crystal & symmetry & method & result \\
\hline
AlGa$_{3}$N$_{3}$As & Cm & SevenNet-l3i5 (machine-learned potential) & conventional cell volume (Z = 2) 222.4 Å³; volume per atom 13.90 Å³ \\
Cs4CdSc2Cl12 & R-3m & r2SCAN & conventional cell volume (hexagonal axes) 1704 Å³; number of formula units Z 3 \\
CsHgInI$_{6}$ & P312 & PBEsol & conventional cell volume (Z = 1) 428.8 Å³; volume per atom 47.65 Å³ \\
AgGaTe2 & I-42d & PBEsol+D3(BJ) & conventional cell volume 466.0 Å³; number of atoms in the cell 16 \\
BiO$_{2}$ & C2/c & MACE-MPA-0 (machine-learned potential) & conventional cell volume (24 atoms) 360.9 Å³ \\
NiAgCu$_{2}$ & R3m & PBEsol & conventional cell volume (hexagonal axes) 150.3 Å³; number of formula units Z 3; volume per atom 12.53 Å³ \\
LiCaN & P4/nmm & r2SCAN & conventional cell volume 71.40 Å³; number of atoms in the cell 6 \\
η-AuSn$_{4}$ & Ccce & PBEsol & conventional cell volume (Z = 4) 497.5 Å³ \\